Computed values

Within DFT (r2SCAN), BaMg2IrIn in P4/mmm is found to have a calculated bandgap energy of 0.00 eV.
Within HISS, Sn3NO4F3 in R3, no. 146 (P = 5 GPa) is found to have a lowest zone-centre optic mode frequency (negative when imaginary) of 56.23 cm-1.